DFT results

Ti<sub>3</sub>NbNi<sub>2</sub> [Fmm2]; r2SCAN meta-GGA; conventional cell volume (Z = 4): 355.9 Å³